AgCl (110) (Fm-3m)/La2O3 (110) (Ia-3) junction by r2SCAN+rVV10 => interfacial work of separation 1.04 J m-2, d_min (film–substrate) 2.13 angstrom, interfacial dipole energy 2.59 eV
Au4Pd2Y (space group I4/mmm) by r2SCAN => n(Y 4d) per atom summed over filled states 2.0, centroid of the occupied Y 4d PDOS (E_F = 0) -3.50 eV, n(Pd 4d) per atom summed over filled states 9.4, centroid of the occupied Pd 4d PDOS (E_F = 0) -2.56 eV, n(Au 5d) per atom summed over filled states 9.7, centroid of the occupied Au 5d PDOS (E_F = 0) -4.79 eV
Ba2LuO4 (space group I4/mmm) by r2SCAN => visible light transmission (VLT) through a 10 nm film 96 %, energy width ΔE of the hyperbolic window 0.50 eV, mean ε2 over 800–2500 nm (interband only, no Drude term) 4.0
C16H20CaO12P2 (space group P-1) by r2SCAN+rVV10 => n(O 2p) per atom summed over filled states 4.9, occupied O 2p band center relative to the valence band maximum -3.59 eV
In2Ir2Sr (space group I4/mmm) by PBEsol => electronic density of states near the Fermi level (within about 0.4 eV) 0.535 states/eV per atom
(11-20) Co2VSi3 surface (space group R3m), t_film = 5.6 Å by LDA (remark: doubtful: it includes the strain energy of another functional's geometry) => surface energy γ 2.5 J m-2
C2H4AgN5O5 (space group Cc), mobile holes (h⁺) by r2SCAN with spin–orbit coupling (remark: The holes are so heavy that they may hop rather than move in bands, which the calculation assumes) => thermopower at 600 K for a doping level of 1e+18 cm⁻³ 808 uV/K, thermopower at 600 K for a doping level of 1e+19 cm⁻³ 610 uV/K, thermopower at 600 K for a doping level of 1e+20 cm⁻³ 411 uV/K, thermopower at 600 K for a doping level of 1e+21 cm⁻³ 209 uV/K
Al2LaBaGe2 (space group P-3m1) by r2SCAN => average QTAIM charge of Ba 1.12 e, average QTAIM charge of La 1.35 e, average QTAIM charge of Al 1.03 e, average QTAIM charge of Ge -2.27 e
ordered W0.5Mo0.5S2 (space group P-6m2), Co substituting for W by HSE06 => (0/−) level relative to the valence band maximum 0.81 eV, (0/−) level's depth below the conduction band minimum 0.56 eV, (−/2−) level relative to the valence band maximum 1.03 eV, (−/2−) level's depth below the conduction band minimum 0.33 eV
CoHfSi (space group Pnma) by r2SCAN => Hf 5d contribution to N(E_F) in states per eV per Hf atom 0.51, Co 3d contribution to N(E_F) in states per eV per Co atom 0.50, Si 3p contribution to N(E_F) in states per eV per Si atom 0.12
amorphous Mo0.56Fe0.27Zr0.11W0.06 by r2SCAN (remark: a learned potential made the glass; some cells are partly ordered) => density ρ 9.56 g/cm3
InAu4Mg2Ca (space group R-3m) by r2SCAN => n(Au 5d) per atom summed over filled states 9.8, centroid of the occupied Au 5d PDOS (E_F = 0) -4.86 eV, n(In 5s) per atom summed over filled states 1.5, centroid of the occupied In 5s PDOS (E_F = 0) -5.86 eV, n(In 5p) per atom summed over filled states 2.8, centroid of the occupied In 5p PDOS (E_F = 0) -3.79 eV
TiVHf2N4 (space group Pmm2) by PBEsol => frequency of the lowest Γ-point optical mode (negative values denote imaginary frequencies) 124.4 cm⁻¹
Sc2RuAg2 (space group I4/mmm) by r2SCAN => density ρ 7.623 g/cm3, average nearest-neighbor distance 2.806 angstrom, lattice parameter along the a axis 3.322 angstrom, c 16.06 angstrom, mean bond length between the Ag site and its 14 nearest neighbours 3.055 angstrom
Ba2Ga4AlGe3 (space group P-4m2) by r2SCAN => nearest-neighbour bond length d(Ga–Ge) 2.61 angstrom, nearest-neighbour bond length d(Ga–Al) 2.68 angstrom, nearest-neighbour bond length d(Ba–Ga) 3.47 angstrom
Zr5TaRh6 (space group C2/m) by r2SCAN => Zr 4d contribution to N(E_F) in states per eV per Zr atom 0.42, Ta 5d contribution to N(E_F) in states per eV per Ta atom 0.37, Rh 4d contribution to N(E_F) in states per eV per Rh atom 0.25
Ta4Nb5Au (space group P4/mmm) by r2SCAN => n(Ta 5d) per atom summed over filled states 4.0, centroid of the occupied Ta 5d PDOS (E_F = 0) -1.70 eV, n(Nb 4d) per atom summed over filled states 4.3, centroid of the occupied Nb 4d PDOS (E_F = 0) -1.81 eV, n(Au 5d) per atom summed over filled states 9.5, centroid of the occupied Au 5d PDOS (E_F = 0) -5.46 eV
Au3ZrSc2 (space group P2/m) by r2SCAN => principal component of the electric field gradient at the scandium site -1.12 ×10²¹ V/m², EFG asymmetry parameter η at the Sc site 0.06, unsigned quadrupole coupling constant (QCC) of Sc 5.98 MHz, maximum scandium nuclear quadrupole resonance (NQR) frequency 1.28 MHz, principal component of the electric field gradient at the zirconium site -3.03 ×10²¹ V/m², EFG asymmetry parameter η at the Zr site 0.36
AmFrCl6 (space group R-3m) by r2SCAN+rVV10 => CBM effective mass 2.70 mₑ
GaBiS3 (space group Ama2), mobile holes (h⁺) by HSE06 with spin–orbit coupling => thermopower at 900 K for a doping level of 1e+18 cm⁻³ 751 uV/K, thermopower at 900 K for a doping level of 1e+19 cm⁻³ 553 uV/K, thermopower at 900 K for a doping level of 1e+20 cm⁻³ 355 uV/K, thermopower at 900 K for a doping level of 1e+21 cm⁻³ 164 uV/K
FeSi2 (space group Cmce) by r2SCAN => κ_L along the highest-κ direction at 300 K (r2SCAN, BTE) 27.21 W/mK
BaMg7Al5 (space group Cm), neutral Al interstitial, 26-atom cell by sX-LDA => electronic density of states near the Fermi level (within about 0.4 eV) 0.374 states/eV per atom
ZrCoGe (space group Pnma), (001) surface, 3.6 Å film by SOGGA => workfunction 3.6 eV
Np3YBa4O12 (space group C2/m) by r2SCAN+U => hull distance 22 meV atom⁻¹, density ρ 7.58 g/cm3